First-principles data

At the PBE level, PdPtAu (space group P4mm) shows a formation energy of -0.04 eV per atom.